DFT results

Ag8Al2Mg [No. 12] was studied in DFT (r2SCAN), where its G equals 30.5 GPa, its elastic modulus (E) equals 83.1 GPa, its Poisson coefficient equals 0.36, its crystallographic density Dx equals 8.43 g/cc, its bulk modulus under hydrostatic loading equals 101 GPa and its universal elastic anisotropy index equals 3.4.
Within BEEF-vdW, Al2MgSc [No. 123] is found to have a net magnetic moment μ of 0.00 μB per atom.
Within DFT (r2SCAN), Ag4Al8Y [No. 139] is found to have an Y-4d N(EF) per eV per Y atom of 0.62, an Ag-4d N(EF) per eV per Ag atom of 0.055 and an Al-3p N(EF) per eV per Al atom of 0.18.
CFeGaV [No. 164] was studied in DFT (r2SCAN), where its E_form equals -0.23 eV/atom.
montroydite (HgO) [Pnma] was studied in r2SCAN+rVV10, where its u_rms(Hg) along a at 298 K equals 0.116 Å, its rms displacement of Hg along the b axis at 298 K equals 0.132 Å, its Hg c-axis RMS displacement at 298 K equals 0.124 Å, its u_rms(O) along a at 298 K equals 0.125 Å, its rms displacement of O along the b axis at 298 K equals 0.171 Å and its O c-axis RMS displacement at 298 K equals 0.129 Å.
Se2TeY2 [No. 71] was studied in GAM (remark: without LO-TO splitting), where its highest-frequency Γ mode without LO–TO splitting equals 174 cm^-1.
Within DFT (r2SCAN), CsO6PuTe [No. 74] is found to have a u_rms(Te) along a at 298 K of 0.056 Å, an rms displacement of Te along the b axis at 298 K of 0.072 Å, a Te c-axis RMS displacement at 298 K of 0.062 Å, a u_rms(O) along a at 298 K of 0.100 Å, an rms displacement of O along the b axis at 298 K of 0.110 Å and an O c-axis RMS displacement at 298 K of 0.104 Å.
Holmium incorporated on the sodium sublattice in Ba2Na2O2S4U [No. 2] (in the growth limit that most favours this defect) was studied in r2SCAN with HSE06 band edges (remark: further charges may be stable), where its defect formation energy at mid-gap equals 0.28 eV.
CaCuPd4Sn2 [No. 166] was studied in DFT (r2SCAN), where its imaginary part of the interband dielectric function at 0.5 eV equals 39, its imaginary part of the interband dielectric function at 0.75 eV equals 14, its imaginary part of the interband dielectric function at 1 eV equals 11, its imaginary part of the interband dielectric function at 1.25 eV equals 11, its imaginary part of the interband dielectric function at 1.5 eV equals 11 and its imaginary part of the interband dielectric function at 2 eV equals 10.
Within DFT (r2SCAN), GeO8P2Pb [No. 15] (absolute temperature 300 K) is found to have a cubic anharmonic force as a percentage of the harmonic force at classical thermal displacements of 13, a percent of heat-carrying phonon scattering due to four-phonon processes of 14 and a percentage of lattice thermal conductivity from wave-like tunnelling of 25.
Hf2Lu2N [No. 164] (compare: mixture) was studied in DFT-PBEsol, where its electronic band gap from the PBE functional revised for solids (PBEsol) equals 0.00 eV.
I4MnRb2 [No. 11] was studied in r2SCAN+U+rVV10, where its nearest-neighbour bond length d(Mn–I) equals 2.69 Å and its nearest-neighbour bond length d(Rb–I) equals 3.63 Å.
Fe5Li7O12 [No. 5] was studied in r2SCAN+U shifted to the HSE06 gap, where its computed onset energy in excess of the band gap Eg equals 0.01 eV, its lowest photon energy with direct absorption coefficient α_dir ≥ 10 μm⁻¹ equals 1.79 eV, its direct absorption coefficient at 589 nm equals 16 per μm and its theoretical maximum power conversion efficiency of a 0.5 μm thick solar cell from direct absorption equals 28.8 %.
Within r2SCAN+rVV10, Ir3Si4(100) [Pnma] grown on CuRhO2(11-20) [R-3m] is found to have a minimum interfacial distance of 1.64 Å and a potential step due to the interface dipole of 0.03 eV.
Pt2S3Se5Ti2 [No. 6] was studied in r2SCAN+rVV10, where its a equals 6.198 Å, its b-axis length equals 3.580 Å, its c lattice constant equals 11.39 Å, its crystallographic density Dx equals 6.417 g/cc, its mean nearest-neighbour distance equals 2.464 Å and its lattice parameter β (conventional cell) equals 90.03 °.
SrCa3IrO6 [C2] was studied in DFT (r2SCAN) (remark: without LO-TO splitting), where its highest-frequency Γ mode without LO–TO splitting equals 637 cm^-1.